Nb21HoO54 (P2, no. 3) | r2SCAN | volume of the unit cell (Z = 1): 1059 Å³ | volume per atom: 13.93 Å³
Sr2KNSe (P4/mmm, no. 123) | PBEsol | volume of the unit cell: 132.2 Å³ | number of atoms in the cell: 5
Sc3ZnGa3Ge2 (P-62m) | r2SCAN | volume of the unit cell: 158.0 Å³ | number of atoms in the cell: 9
Hf4Te3SeH4I4 (R3m, no. 160) | MACE-MPA-0+D3(BJ) (machine-learned potential) | volume of the unit cell (hexagonal axes, Z = 3): 1046 Å³
PdBa6Ge14Si9O54 (P3, no. 143) | r2SCAN | volume of the unit cell: 1147 Å³ | number of formula units Z: 1 | volume per atom: 13.66 Å³
Li2TeO4 (C2/c, no. 15) | r2SCAN | volume of the unit cell (Z = 4): 297.6 Å³
SnPdF8 (I4/mmm, no. 139) | r2SCAN+rVV10 | volume of the unit cell: 409.2 Å³ | number of formula units Z: 2
Ga2RuOS2 (P21/c) | r2SCAN+rVV10 | volume of the unit cell: 826.6 Å³ | number of formula units Z: 8
LiO2I (P42/ncm, no. 138) | BEEF-vdW | volume of the unit cell (16 atoms): 247.6 Å³ | volume per atom: 15.48 Å³
Ga2Mn2Y (I4/mmm, no. 139) | BEEF-vdW (remark: not the ground state) | volume of the unit cell (10 atoms): 177.2 Å³
CuNiCo (P3m1, no. 156) | EAM (force field) | volume of the unit cell: 33.78 Å³ | number of atoms in the cell: 3
MgBe(BH4)4 (P-4) | r2SCAN | volume of the unit cell: 158.4 Å³ | number of formula units Z: 1